Calculated properties

DFT-r2SCAN predicts that Mg2Cu4Zn3 (No. 12) has an interband part of Im ε(ω) at a photon energy of 0.5 eV of 80, an interband part of Im ε(ω) at a photon energy of 0.75 eV of 29, an interband part of Im ε(ω) at a photon energy of 1 eV of 12, an interband part of Im ε(ω) at a photon energy of 1.25 eV of 7.4, an interband part of Im ε(ω) at a photon energy of 1.5 eV of 6.5 and an interband part of Im ε(ω) at a photon energy of 2 eV of 11.
DFT-r2SCAN predicts that WRh6Pt (No. 12) has an interband part of Im ε(ω) at a photon energy of 0.5 eV of 207, an interband part of Im ε(ω) at a photon energy of 0.75 eV of 119, an interband part of Im ε(ω) at a photon energy of 1 eV of 90, an interband part of Im ε(ω) at a photon energy of 1.25 eV of 69, an interband part of Im ε(ω) at a photon energy of 1.5 eV of 53 and an interband part of Im ε(ω) at a photon energy of 2 eV of 36.
DFT-r2SCAN gives Hf6Sn2B (No. 189) an interband part of Im ε(ω) at a photon energy of 0.5 eV of 29, an interband part of Im ε(ω) at a photon energy of 0.75 eV of 27, an interband part of Im ε(ω) at a photon energy of 1 eV of 23, an interband part of Im ε(ω) at a photon energy of 1.25 eV of 24, an interband part of Im ε(ω) at a photon energy of 1.5 eV of 26 and an interband part of Im ε(ω) at a photon energy of 2 eV of 23.
DFT-r2SCAN predicts that SrCuGa4 (No. 63) has an interband part of Im ε(ω) at a photon energy of 3 eV of 11 and an interband part of Im ε(ω) at a photon energy of 5 eV of 4.4.
DFT-r2SCAN predicts that Nb2RuPd (No. 123) has an interband part of Im ε(ω) at a photon energy of 3 eV of 18 and an interband part of Im ε(ω) at a photon energy of 5 eV of 13.
DFT-r2SCAN gives Hf3NbRh2 (No. 123) an interband part of Im ε(ω) at a photon energy of 0.5 eV of 74, an interband part of Im ε(ω) at a photon energy of 0.75 eV of 56, an interband part of Im ε(ω) at a photon energy of 1 eV of 48, an interband part of Im ε(ω) at a photon energy of 1.25 eV of 37, an interband part of Im ε(ω) at a photon energy of 1.5 eV of 30 and an interband part of Im ε(ω) at a photon energy of 2 eV of 16.
r2SCAN+rVV10 predicts that Ba2LaYS4 (No. 10) has an interband part of Im ε(ω) at a photon energy of 0.5 eV of 6.7, an interband part of Im ε(ω) at a photon energy of 0.75 eV of 2.6, an interband part of Im ε(ω) at a photon energy of 1 eV of 1.4, an interband part of Im ε(ω) at a photon energy of 1.25 eV of 0.76, an interband part of Im ε(ω) at a photon energy of 1.5 eV of 0.57 and an interband part of Im ε(ω) at a photon energy of 2 eV of 0.95.
DFT-r2SCAN predicts that Ca3Cu11 (No. 71) has an interband part of Im ε(ω) at a photon energy of 3 eV of 7.0 and an interband part of Im ε(ω) at a photon energy of 5 eV of 4.0.
DFT-r2SCAN predicts that Mn5Ir (No. 65) has an interband part of Im ε(ω) at a photon energy of 3 eV of 20 and an interband part of Im ε(ω) at a photon energy of 5 eV of 8.2.
DFT-r2SCAN gives Hf6IrSb2 (No. 189) an interband part of Im ε(ω) at a photon energy of 3 eV of 14 and an interband part of Im ε(ω) at a photon energy of 5 eV of 11.
DFT-r2SCAN gives Hf5Ru4Cu (No. 123) an interband part of Im ε(ω) at a photon energy of 0.5 eV of 35, an interband part of Im ε(ω) at a photon energy of 0.75 eV of 29, an interband part of Im ε(ω) at a photon energy of 1 eV of 25, an interband part of Im ε(ω) at a photon energy of 1.25 eV of 27, an interband part of Im ε(ω) at a photon energy of 1.5 eV of 24 and an interband part of Im ε(ω) at a photon energy of 2 eV of 21.
DFT-r2SCAN predicts that ordered Hf0.5Zr0.5TiP (No. 107) has an interband part of Im ε(ω) at a photon energy of 0.5 eV of 53, an interband part of Im ε(ω) at a photon energy of 0.75 eV of 31, an interband part of Im ε(ω) at a photon energy of 1 eV of 30, an interband part of Im ε(ω) at a photon energy of 1.25 eV of 30, an interband part of Im ε(ω) at a photon energy of 1.5 eV of 26 and an interband part of Im ε(ω) at a photon energy of 2 eV of 20.
DFT-r2SCAN predicts that MgNbIr2 (P4/mmm) has an interband part of Im ε(ω) at a photon energy of 3 eV of 17 and an interband part of Im ε(ω) at a photon energy of 5 eV of 13.
DFT-r2SCAN predicts that Y4ZrAl5 (P4/mmm) has an interband part of Im ε(ω) at a photon energy of 3 eV of 16 and an interband part of Im ε(ω) at a photon energy of 5 eV of 4.4.
DFT-r2SCAN predicts that Sc2Mg (No. 63) has an interband part of Im ε(ω) at a photon energy of 0.5 eV of 47, an interband part of Im ε(ω) at a photon energy of 0.75 eV of 35, an interband part of Im ε(ω) at a photon energy of 1 eV of 34, an interband part of Im ε(ω) at a photon energy of 1.25 eV of 28, an interband part of Im ε(ω) at a photon energy of 1.5 eV of 24 and an interband part of Im ε(ω) at a photon energy of 2 eV of 19.
DFT-r2SCAN predicts that Nb6RhPt5 (No. 71) has an interband part of Im ε(ω) at a photon energy of 3 eV of 17 and an interband part of Im ε(ω) at a photon energy of 5 eV of 14.
r2SCAN+rVV10 predicts that Sb5Se5S2 (C2/m) has an interband part of Im ε(ω) at a photon energy of 3 eV of 18 and an interband part of Im ε(ω) at a photon energy of 5 eV of 7.0.
r2SCAN+rVV10 predicts that La8SiTe4S3 (No. 166) has an interband part of Im ε(ω) at a photon energy of 0.5 eV of 54, an interband part of Im ε(ω) at a photon energy of 0.75 eV of 18, an interband part of Im ε(ω) at a photon energy of 1 eV of 20, an interband part of Im ε(ω) at a photon energy of 1.25 eV of 8.5, an interband part of Im ε(ω) at a photon energy of 1.5 eV of 5.4 and an interband part of Im ε(ω) at a photon energy of 2 eV of 3.8.
DFT-r2SCAN gives ZrPtIn (No. 190) an interband part of Im ε(ω) at a photon energy of 0.5 eV of 26, an interband part of Im ε(ω) at a photon energy of 0.75 eV of 23, an interband part of Im ε(ω) at a photon energy of 1 eV of 26, an interband part of Im ε(ω) at a photon energy of 1.25 eV of 29, an interband part of Im ε(ω) at a photon energy of 1.5 eV of 26 and an interband part of Im ε(ω) at a photon energy of 2 eV of 31.
r2SCAN+rVV10 gives PdPtBi4 (No. 14) an interband part of Im ε(ω) at a photon energy of 3 eV of 13 and an interband part of Im ε(ω) at a photon energy of 5 eV of 5.7.
DFT-r2SCAN predicts that Sr2MgPt2 (Immm) has an interband part of Im ε(ω) at a photon energy of 3 eV of 7.9 and an interband part of Im ε(ω) at a photon energy of 5 eV of 4.9.
DFT-r2SCAN predicts that LaTiAsO (No. 129) has an interband part of Im ε(ω) at a photon energy of 0.5 eV of 13, an interband part of Im ε(ω) at a photon energy of 0.75 eV of 4.9, an interband part of Im ε(ω) at a photon energy of 1 eV of 0.88, an interband part of Im ε(ω) at a photon energy of 1.25 eV of 2.5, an interband part of Im ε(ω) at a photon energy of 1.5 eV of 3.3 and an interband part of Im ε(ω) at a photon energy of 2 eV of 2.7.
DFT-r2SCAN predicts that Zr4IrCu (Cmmm) has an interband part of Im ε(ω) at a photon energy of 3 eV of 13 and an interband part of Im ε(ω) at a photon energy of 5 eV of 12.
DFT-r2SCAN predicts that CaLa2CoSn (No. 123) has an interband part of Im ε(ω) at a photon energy of 0.5 eV of 27, an interband part of Im ε(ω) at a photon energy of 0.75 eV of 47, an interband part of Im ε(ω) at a photon energy of 1 eV of 42, an interband part of Im ε(ω) at a photon energy of 1.25 eV of 25, an interband part of Im ε(ω) at a photon energy of 1.5 eV of 20 and an interband part of Im ε(ω) at a photon energy of 2 eV of 13.
DFT-r2SCAN predicts that LaPtCuIn5 (No. 44) has an interband part of Im ε(ω) at a photon energy of 0.5 eV of 56, an interband part of Im ε(ω) at a photon energy of 0.75 eV of 47, an interband part of Im ε(ω) at a photon energy of 1 eV of 39, an interband part of Im ε(ω) at a photon energy of 1.25 eV of 50, an interband part of Im ε(ω) at a photon energy of 1.5 eV of 38 and an interband part of Im ε(ω) at a photon energy of 2 eV of 28.
DFT-r2SCAN predicts that BaPdAuSn2 (P4/nmm) has an interband part of Im ε(ω) at a photon energy of 3 eV of 5.6 and an interband part of Im ε(ω) at a photon energy of 5 eV of 6.5.
DFT-r2SCAN gives Pd3PtAu4 (No. 139) an interband part of Im ε(ω) at a photon energy of 0.5 eV of 36, an interband part of Im ε(ω) at a photon energy of 0.75 eV of 32, an interband part of Im ε(ω) at a photon energy of 1 eV of 29, an interband part of Im ε(ω) at a photon energy of 1.25 eV of 25, an interband part of Im ε(ω) at a photon energy of 1.5 eV of 21 and an interband part of Im ε(ω) at a photon energy of 2 eV of 15.
r2SCAN+rVV10 gives CaIn2SnBi2 (No. 26) an interband part of Im ε(ω) at a photon energy of 0.5 eV of 76, an interband part of Im ε(ω) at a photon energy of 0.75 eV of 67, an interband part of Im ε(ω) at a photon energy of 1 eV of 55, an interband part of Im ε(ω) at a photon energy of 1.25 eV of 53, an interband part of Im ε(ω) at a photon energy of 1.5 eV of 43 and an interband part of Im ε(ω) at a photon energy of 2 eV of 28.
DFT-r2SCAN gives Zr3Rh4Sn (No. 6) an interband part of Im ε(ω) at a photon energy of 3 eV of 18 and an interband part of Im ε(ω) at a photon energy of 5 eV of 13.
DFT-r2SCAN predicts that Sc3NiAl2 (No. 123) has an interband part of Im ε(ω) at a photon energy of 0.5 eV of 50, an interband part of Im ε(ω) at a photon energy of 0.75 eV of 31, an interband part of Im ε(ω) at a photon energy of 1 eV of 31, an interband part of Im ε(ω) at a photon energy of 1.25 eV of 23, an interband part of Im ε(ω) at a photon energy of 1.5 eV of 24 and an interband part of Im ε(ω) at a photon energy of 2 eV of 20.
DFT-r2SCAN predicts that Y3AuGa12 (No. 123) has an interband part of Im ε(ω) at a photon energy of 0.5 eV of 80, an interband part of Im ε(ω) at a photon energy of 0.75 eV of 62, an interband part of Im ε(ω) at a photon energy of 1 eV of 58, an interband part of Im ε(ω) at a photon energy of 1.25 eV of 61, an interband part of Im ε(ω) at a photon energy of 1.5 eV of 48 and an interband part of Im ε(ω) at a photon energy of 2 eV of 34.
DFT-r2SCAN gives MoPdAu (I4mm) an interband part of Im ε(ω) at a photon energy of 3 eV of 16 and an interband part of Im ε(ω) at a photon energy of 5 eV of 8.5.